{"formula": "AsS", "sg": "Fm-3m, #225", "case": "at 4.5 gigapascals", "xc": "r2SCAN meta-GGA", "remark": "doubtful: it includes the strain energy of another functional's geometry", "enthalpy relative to the C2/c phase [meV atom⁻¹]": 309.1}